First-principles data

HgCdO<sub>2</sub>(100)/ScAlN<sub>2</sub>(010) [wurtzite (10-10)] junction by r²SCAN+rVV10 → interfacial work of separation 1.86 J m⁻², minimum distance across the interface d<sub>min</sub> 2.09 Å, interface dipole 0.93 eV
Y3Pd12Sn (space group P4/mmm) by r2SCAN meta-GGA → L* 76, color coordinate a* 2, b* coordinate in CIELAB colour space -6, C* value in CIELAB color space 6
CGe<sub>2</sub>NNb<sub>4</sub> (space group P-3m1, trigonal) by r2SCAN meta-GGA → L* 79, color coordinate a* 4, b* coordinate in CIELAB colour space 1, C* value in CIELAB color space 4
B<sub>2</sub>Np (space group P6/mmm, hexagonal) by r2SCAN meta-GGA → interband contribution to ε<sub>2</sub> at 3 eV 15, interband contribution to ε<sub>2</sub> at 5 eV 8.3